Calculated properties

orthorhombic MoReP2(011) surface (Pmc21, No. 26), slab: large by r²SCAN => adsorption energy of H2O calculated with the r²SCAN functional -0.86 eV, adsorption energy of NH3 calculated with the r²SCAN functional -1.22 eV, H2O adsorption energy minus NH3 adsorption energy with the r2SCAN meta-GGA functional 0.36 eV